cubic Zr4Mo7Ge6 (Im-3m, No. 229) was studied in DFT-PBEsol, where its unit cell volume equals 572.3 Å³, its number of atoms in the cell equals 34 and its volume per atom equals 16.83 Å³.
Within PET-OMAD-S+D3(BJ) (machine-learned potential), trigonal GaAlNP (P3m1, No. 156) is found to have a cell volume V of 58.57 Å³ and a number of formula units Z of 1.
Within DFT-HSE06, Hf3SiC (Cmcm) is found to have a cell volume V of 329.2 Å³ and a number of formula units Z of 4.
SnGePb6 (P3m1) was studied in PET-MAD-S 1.6 (machine-learned potential), where its unit-cell volume equals 306.6 Å³ and its number of formula units Z equals 1.
Within DFT-r2SCAN, orthorhombic IrPSe (Pca21, No. 29) is found to have a volume of the conventional unit cell of 198.6 Å³ and a number of atoms in the cell of 12.
Within HSE06+D3, Sc2Br4ICl (Cm) is found to have a cell volume V (16 atoms) of 522.8 Å³ and a volume per atom of 32.68 Å³.
Within r²SCAN+rVV10, K2MnAuAs (P4/nmm) is found to have a cell volume (10 atoms) of 261.6 Å³.
tetragonal Ag2TlSe2 (I4/mmm, No. 139) was studied in DFT-r2SCAN, where its cell volume equals 245.8 Å³, its number of formula units Z equals 2 and its volume per atom equals 24.58 Å³.
Within DFT-r2SCAN, trigonal ordered Sn0.75Si0.25 (P-3, No. 147) is found to have a volume of the unit cell (64 atoms) of 1989 Å³.
Fe5Sb4 (I4/m) was studied in PET-OMat-S (machine-learned potential), where its unit cell volume (Z = 2) equals 325.1 Å³.
Within DFT-HSE06, Si5C4Ge (I-4) is found to have a unit cell volume of 239.4 Å³, a number of formula units Z of 2 and a volume per atom of 11.97 Å³.
Within r²SCAN+D3(BJ)-ATM, rhombohedral InAlO3 (R-3, No. 148) is found to have a unit-cell volume (hexagonal axes, 30 atoms) of 313.4 Å³.